DFT results

We ran r2SCAN on La2SiO4Te (Pbcm) and found that its phonon cut-off frequency ν_max is 953 cm⁻¹, its highest zone-center longitudinal optical phonon frequency is 947 cm⁻¹, its mean vibrational frequency is 340 cm⁻¹, its Debye temperature from the mean lattice vibrational frequency is 653 K, its width of the largest phonon bandgap is 242 cm⁻¹ and its vibrational zero-point energy is 63.3 meV atom⁻¹.